First-principles data

With r2SCAN+rVV10, we obtain for Pb2P2S6 (space group P21/c) a density of 4.78 g/cm³, an energy above competing phases of -62 meV/atom and a cohesive energy of 3.73 eV/atom. Experiment gives it a density of 4.8 g/cm³ (monoclinic, single crystal, X-ray).
Calculations on Fe2PdAg (space group P4/mmm) with r2SCAN yield an energy above competing phases of -7 meV/atom and a states at Fermi level of 0.38 per eV per atom.
With r2SCAN, we obtain for monoclinic Sc2RhGe (space group P2_1/m) a mean Bader basin volume (Sc) of 11.3 Å³, a mean Bader basin volume (Rh) of 25.5 Å³ and a mean Bader basin volume (Ge) of 24.8 Å³.
With r2SCAN, we obtain for orthorhombic Hf4GaN2 (space group Cmcm) a volume of 14.9 Å³ per atom.
With r2SCAN+rVV10, we obtain for monoclinic CsNaTiS3 (space group C2/c) a field gradient Vzz (Cs) of 6.74 ×10²¹ V/m², a field gradient's asymmetry (Cs) of 0.46, a quadrupole coupling size (Cs) of 0.559 MHz, a highest NQR line (Cs) of 0.117 MHz, a field gradient Vzz (Na) of -0.31 ×10²¹ V/m² and a field gradient's asymmetry (Na) of 0.66.
Calculations on cubic Pb7SnTe8 (space group Fm-3m) with HSE06 + spin-orbit coupling yield a undoped conductivity over relaxation time (300 K) of 0.59 ×10¹⁸ per Ω m s, a undoped conductivity over relaxation time (600 K) of 1.7 ×10¹⁸ per Ω m s and a undoped conductivity over relaxation time (900 K) of 4.1 ×10¹⁸ per Ω m s.
Calculations on orthorhombic Ca4SbNTe (space group Cmcm) with r2SCAN+rVV10 shifted to the HSE06 gap yield a refractive index at long wavelengths of 2.65, an electronic permittivity of 7.02, a refractive index at 589 nm of 3.01, a birefringence at long wavelengths of 0.063, a birefringence at 589 nm of 0.109 and an onset of direct absorption at 1 per μm of 1.77 eV.
With r2SCAN+U, we obtain for monoclinic CoPdO4 (space group P2_1/c) a resistivity times mean free path along worst axis of 31.2 ×10⁻¹⁶ Ω m² and a spin polarisation of current of -100 %.
Calculations on CB electrons in hexagonal lithium cadmium borate (space group P-6) with HSE06 + spin-orbit coupling yield a highest power factor over relaxation time (300 K) of 3.0 ×10¹⁰ W/(m K² s), a highest power factor over relaxation time (600 K) of 8.2 ×10¹⁰ W/(m K² s) and a highest power factor over relaxation time (900 K) of 15 ×10¹⁰ W/(m K² s).
Calculations on orthorhombic LaBi3O4Br4 (space group Amm2) with HSE06 yield a calculated layer band gap of 3.51 eV.
With r2SCAN and r2SCAN+rVV10, we obtain for orthorhombic BaSrMgAsP (space group Cmc2_1) an electronic permittivity of 7.48, an ionic permittivity of 7.14, a refractive index of 2.73, a birefringence of 0.042, a reflectance below the gap of 0.216 and an electronic polarisability of 23.9 Å³ per formula unit.
With r2SCAN, we obtain for the neutral V_Ca defect in orthorhombic Ca2Cu9Zn3 (space group C222) (μ_Ca at the Ca-rich limit) a unrelaxed formation energy of 2.60 eV and a change of net moment of 0.0 μB.
With r2SCAN, we obtain for monoclinic Na3GaS3 (space group P2_1/c) a vibrational free energy (50 K) of 32 meV/atom, a vibrational free energy (100 K) of 28 meV/atom, a vibrational free energy (200 K) of 9 meV/atom, a vibrational free energy (298 K) of -21 meV/atom, a vibrational free energy (600 K) of -155 meV/atom and a vibrational free energy (1000 K) of -392 meV/atom.
With r2SCAN, we obtain for monoclinic Ag2RuF6 (space group C2/m) a nearest neighbours (Ru–F) of 1.89 Å and a nearest neighbours (Ag–F) of 2.33 Å.
Calculations on monoclinic La2C2S (space group C2/c) with r2SCAN yield a field gradient Vzz (S) of 0.39 ×10²¹ V/m², a field gradient's asymmetry (S) of 0.79, a quadrupole coupling size (S) of 0.649 MHz and a highest NQR line (S) of 0.356 MHz.
With r2SCAN+U, we obtain for triclinic CaCrP2O7 (space group P-1) a formation energy of -2.72 eV per atom.